trigonal MgPd3Cu2 (No. 164)
functional: DFT-PBEsol
ΔE_f: -0.4 eV per atom

Ca2Pd3Al9 (C2/c)
functional: DFT-r2SCAN
Ca 3d partial density of states at the Fermi level per eV per Ca atom: 0.26
Pd 4d partial density of states at the Fermi level per eV per Pd atom: 0.064
Al 3p partial density of states at the Fermi level per eV per Al atom: 0.14